First-principles data

At the DFT (r2SCAN) level, Al4Ca2InPt3 in P-4m2 shows a N(E_F) including spin-orbit coupling of 0.43 per eV per atom.
According to Boltzmann equation in r2SCAN+U, with As's mass set to 50.9, Ag2As3BiNi2O12 in I4_1/acd (temperature: 300, mass of: As, mass: 50.9) (remark: without scattering by spins) has a κ_lat,b(300 K) from r²SCAN+U BTE calculations with the mass of one atomic species changed of 1.73 W/(m K) and a r²SCAN+U Boltzmann transport lattice thermal conductivity κ_lat along c at 300 K with one element assigned a different mass of 1.70 W/(m K).
According to DFT (r2SCAN), AlCr2O8Tl in C2/m has an electric field gradient (EFG) V_zz at chromium nuclei of 0.71 ×10²¹ V/m², an EFG asymmetry parameter η at the Cr site of 0.69, a size of the Cr NMR quadrupolar coupling C_Q of 2.58 MHz and a highest pure quadrupole resonance frequency of chromium of 1.39 MHz.
At the DFT (r2SCAN) level, Br4ClILa2 in Amm2 (at 1 GPa) shows a theoretical E_gap of 2.75 eV.
According to DFT (r2SCAN), Ga2Mg2Rh3 in C2/m has an enthalpy of formation of -0.58 eV per atom.
At the r2SCAN with HSE06 band edges level, Zn(Sn) in As4BeSn2Zn in I-4 (2b site (0, 0, 0.5), under growth conditions most favorable to the defect) (remark: further charges may be stable) shows a formation energy E_f of the defect with charge 0 for a Fermi level at the top of the valence band of 1.25 eV, a formation energy E_f of the defect with charge -1 for a Fermi level at the top of the valence band of 1.27 eV and a formation energy E_f of the defect with charge -2 for a Fermi level at the top of the valence band of 1.37 eV.
According to r2SCAN+U, Ca2CoO6Po in P2_1/c has a Co 3d electron count per atom (filled states) of 7.1, a mean energy of the filled cobalt 3d states measured from the valence band edge of -2.67 eV, a Po 6p electron count per atom (filled states) of 1.3, a mean energy of the filled polonium 6p states measured from the valence band edge of -5.35 eV, an O 2p electron count per atom (filled states) of 5.2 and a mean energy of the filled oxygen 2p states measured from the valence band edge of -2.58 eV.
At the r2SCAN + spin-orbit coupling level, CuMnS2 in R3m shows a Cu orbital magnetic moment (spin quantization axis along b) of 0.003 μB.
According to r2SCAN+rVV10, Ti5Al2C3(0001) (R-3m) on top of Ga2AsP(100) (P-4m2) [zincblende (110)] (remark: this method failed a lab check: work of separation) has a work of separation W_sep of 3.24 J/m^2.
At the PET-OMat-S (machine-learned potential) level, HfRuSi in Pnma shows a bulk modulus B of 191 GPa.
According to optB88-vdW, Be(Zn)^{0} (site 2 of 3) in Be2Se5Zn3 in R3m (40-atom simulation cell, with respect to the elemental phases) (remark: doubtful: it includes the strain energy of another functional's geometry) has a defect formation energy of -0.47 eV.
According to DFT (r2SCAN), Bi on 6H-SiC(0001) has an areal energy density of the interface of 1.85 J/m^2.
According to DFT (r2SCAN), Cr4NbTi in F-43m has a reflectance at 450 nm of 62 %, a reflectance at 550 nm of 66 %, a reflectance at 633 nm of 68 % and a reflectance at 650 nm of 68 %.
At the DFT (r2SCAN) level, IrMoTa2 in P4/mmm shows a free-carrier plasma frequency of 5.27 eV, an rms electron group velocity at E_F of 5.79 ×10⁵ m/s, a ρ_0λ product of 10.7 ×10⁻¹⁶ Ω m², a ħω_p,min of 4.94 eV, a maximum plasma frequency of 5.86 eV and a ρλ product along the best axis of 8.47 ×10⁻¹⁶ Ω m².
According to r2SCAN+U, CoF5Zn in P-1 has an energy offset ΔE to the next same-spin valence band of 0.23 eV.
At the r2SCAN+rVV10 level, Fm-3m ScB12(100) on P63/mmc AuSn(0001) shows a minimum atom–atom distance between film and substrate of 2.07 angstrom and a work function difference (film minus the substrate) of 0.50 eV.
At the DFT (r2SCAN) level, B4FeNb in Pbam shows a largest sphere-integrated spin magnetic moment of 0.98 μB and a stabilization energy of the best altermagnetic state over the best competing magnetic state of -15 meV per magnetic atom.
At the r2SCAN+rVV10 level, the (110) face of AsCd2Sb3Sn2 in C2 (Sb termination above Cd) shows a WF of 4.20 eV.
At the r2SCAN+rVV10 level, Na4ThSe4 in C2/m shows an electric field gradient (EFG) V_zz at thorium nuclei of 13.9 ×10²¹ V/m², an EFG asymmetry parameter η at the Th site of 0.95, a size of the Th NMR quadrupolar coupling C_Q of 1048 MHz and a highest pure quadrupole resonance frequency of thorium of 280 MHz.
According to DFT (r2SCAN), Au2NiZn3 in P4/mmm has a N(E_F) including spin-orbit coupling of 0.33 per eV per atom.
When unstrained B2O3 (α, hexagonal, P3121) is measured, the band gap is 9.0 eV. According to HSE06@PBE, alpha-B2O3 (uniaxial strain ∥ [0001]: +1.5%) has a theoretical E_gap of 8.50 eV.
At the HSE06 + spin-orbit coupling level, As2Bi4S3 in P-3m1 shows an a-axis electrical conductivity per relaxation time σ/τ of the undoped material at 300 K of 0.62 ×10¹⁸ per Ω m s, an a-axis electrical conductivity per relaxation time σ/τ of the undoped material at 600 K of 3.3 ×10¹⁸ per Ω m s, an a-axis electrical conductivity per relaxation time σ/τ of the undoped material at 900 K of 6.7 ×10¹⁸ per Ω m s, a c-axis electrical conductivity per relaxation time σ/τ of the undoped material at 300 K of 0.030 ×10¹⁸ per Ω m s, a c-axis electrical conductivity per relaxation time σ/τ of the undoped material at 600 K of 0.17 ×10¹⁸ per Ω m s and a c-axis electrical conductivity per relaxation time σ/τ of the undoped material at 900 K of 0.59 ×10¹⁸ per Ω m s.
According to DFT (LDA), Al4PAs2Sb in R3m (+1% uniaxial strain along [0001]) has a theoretical E_gap of 0.38 eV.
According to DFT (r2SCAN), Ti(Ta) (next to 2 Mo, 2 Ta and 4 W) in Mo2Ta3W3 in Amm2 (1/12 substitution) has an electronic density of states near the Fermi level (within about 0.4 eV) of 0.640 states/eV per atom.
At the r2SCAN+rVV10 level, Mg2CdTe3 in Pnnm shows a bulk modulus B of 35 GPa.
According to DFT (LDA), TiPt2S3Se3 in Cm has a theoretical smallest valence-to-conduction band gap at the same k-point of 0.544 eV.
At the r2SCAN+rVV10 with HSE06 band edges level, a film of Cu2HgSiS4(110) (Pmn2_1) on PtO2(110) (Pnnm) shows a valence band offset ΔE_v (positive if lower in the substrate) of 0.50 eV and a conduction band offset ΔE_c (positive if lower in the substrate) of 0.03 eV.
According to HSE06 + spin-orbit coupling, electrons in TlAlF4 in I4/mcm has a thermoelectric power (TEP) at 300 K with doping of 1e+18 per cubic centimetre of -543 μV/K, a thermoelectric power (TEP) at 300 K with doping of 1e+19 per cubic centimetre of -347 μV/K, a thermoelectric power (TEP) at 300 K with doping of 1e+20 per cubic centimetre of -164 μV/K and a thermoelectric power (TEP) at 300 K with doping of 1e+21 per cubic centimetre of -51 μV/K.
At the r2SCAN+rVV10 level, In2Te6Zn3 in R3 (at 600 kelvin) shows a lattice contribution to the thermal conductivity of 1.6 W/(m K), a lattice thermal conductivity κ_l in the absence of isotopic disorder of 1.6 W/(m K), a lattice thermal conductivity at a grain size of 100 nm of 1.0 W/(m K), a thermal diffusivity α (lattice only) of 1.2 mm²/s, an isochoric heat capacity per unit volume of 1.30 MJ/(m³ K) and a heat-capacity-weighted anharmonic phonon linewidth as a percentage of frequency of 3.8.
At the DFT (r2SCAN) level, Y3Rh2Sn3 in P-62m shows a mean net atomic charge of Y from Bader analysis of 1.64 e, a mean net atomic charge of Rh from Bader analysis of -1.49 e and a mean net atomic charge of Sn from Bader analysis of -0.64 e.
According to r2SCAN+rVV10 shifted to the HSE06 gap, At2Pb in R-3m has a theoretical absorption onset relative to the band gap of 0.37 eV, a lowest photon energy with direct absorption coefficient α_dir ≥ 10 μm⁻¹ of 2.97 eV, an α at 589 nm (direct transitions only) of 0.00 per μm and a photovoltaic efficiency limit of a 0.5 μm film from direct optical transitions of 13.4 %.
According to PET-OMat-S (machine-learned potential), Co6Pd in I4/mmm (remark: without LO-TO splitting) has a highest phonon wavenumber at q = 0 (without LO–TO splitting) of 242 cm^-1.